{"formula": "D022 VNi3", "sg": "I4/mmm", "xc": "revTPSS", "net magnetic moment μ [μB per atom]": 0.00}
{"formula": "monoclinic K3NpTe6Y2", "sg": "C2/m", "xc": "r²SCAN+rVV10", "effective valence band density of states (300 K) [cm⁻³]": 1.1e+19, "ΔE to next VB (same spin) [eV]": 0.20, "absolute energy difference between the majority- and minority-spin VBMs [eV]": 0.64}
{"formula": "monoclinic C10H12N6O2", "sg": "P21/c", "xc": "r²SCAN+rVV10", "energy separation between the two highest valence bands [eV]": 0.00}
{"formula": "monoclinic BiCa2F", "sg": "P21/c", "case": "point defect F(Bi)", "xc": "r²SCAN+rVV10 with HSE06 band edges", "remark": "further charges may be stable", "photoluminescence linewidth at 300 K for recombination of a conduction-band electron with the defect in charge state +2 [eV]": 0.34}
{"formula": "Cu2In2O5", "sg": "P2/c", "xc": "r2SCAN", "effective valence band density of states (300 K) [cm⁻³]": 3.7e+20, "ΔE to next VB (same spin) [eV]": 0.05, "absolute energy difference between the majority- and minority-spin VBMs [eV]": 0.01}
{"formula": "orthorhombic Ba2O7Ta2", "sg": "Cmcm", "xc": "r2SCAN", "net magnetic moment μ [μB per atom]": 0.00}
{"formula": "amorphous hafnium aluminum lanthanum oxide (Hf0.37Al0.33La0.3O1.685)", "xc": "r²SCAN+rVV10", "remark": "a learned potential made the glass", "density d [g/cm³]": 6.61}
{"formula": "orthorhombic AlBS3", "sg": "Cmc21", "xc": "r²SCAN+rVV10", "electric field gradient V_zz at Al [×10²¹ V/m²]": 1.17, "EFG asymmetry parameter η at the Al site": 0.22, "absolute value of eQV_zz/h at the aluminum nucleus [MHz]": 4.16, "highest pure quadrupole resonance frequency of aluminum [MHz]": 1.24, "electric field gradient V_zz at B [×10²¹ V/m²]": -0.41, "EFG asymmetry parameter η at the B site": 0.50}
{"formula": "strontium feldspar (Al2O8Si2Sr)", "case": "hole carriers", "xc": "HSE06 with spin–orbit coupling", "remark": "The holes are so heavy that they may hop rather than move in bands, which the calculation assumes", "maximum PF/τ at 300 K [×10¹⁰ W/(m K² s)]": 4.5, "maximum PF/τ at 600 K [×10¹⁰ W/(m K² s)]": 4.2, "maximum PF/τ at 900 K [×10¹⁰ W/(m K² s)]": 5.4}
{"formula": "monoclinic AlGaSe3", "sg": "Cc", "xc": "r²SCAN+rVV10", "mean force-constant self-term for Ga [N/m]": 157, "mean force-constant self-term for Al [N/m]": 173, "mean force-constant self-term for Se [N/m]": 136}
{"formula": "monoclinic AtCa2N2", "sg": "C2/c", "xc": "r2SCAN", "mean Ca Bader volume [Å3]": 13.8, "mean N Bader volume [Å3]": 15.9, "mean At Bader volume [Å3]": 46.7}
{"formula": "trigonal Ga3Ge3S2Sb3Se", "sg": "P31m", "case": "ε = +2% along [11-20], all other strain components zero", "xc": "r²SCAN+D3(BJ)", "average nearest-neighbor distance [Å]": 2.471, "smallest first-neighbour distance of antimony [Å]": 2.601, "longest Sb bond length in the first coordination shell [Å]": 2.616}